First-principles data

## TiSn3O8 [Immm], electrons
r²SCAN with spin–orbit coupling results
peak τ-scaled power factor σS²/τ at 300 K: 8.8 ×10¹⁰ W/(m K² s)
peak τ-scaled power factor σS²/τ at 600 K: 21 ×10¹⁰ W/(m K² s)
peak τ-scaled power factor σS²/τ at 900 K: 28 ×10¹⁰ W/(m K² s)

## CaB4O7 (calcium tetraborate) [Cmcm], (001) plane strained biaxially by +3.6%
r2SCAN results
volume per atom: 8.7 A^3/atom